Computed values

Formula, Symmetry, Method, Net magnetic moment [μB/formula unit]
NbAu2CuTe4, P-42m, DFT (r2SCAN), 0.00